First-principles data

## NaSc3S4 [R-3m]
anisotropic Eliashberg theory in r2SCAN results
anisotropic Migdal–Eliashberg critical temperature T_c calculated with r²SCAN: 4.2 K

## Ba3Ga2Ge4 [P31m]
anisotropic Eliashberg theory in r2SCAN results
anisotropic Migdal–Eliashberg critical temperature T_c calculated with r²SCAN: 6.1 K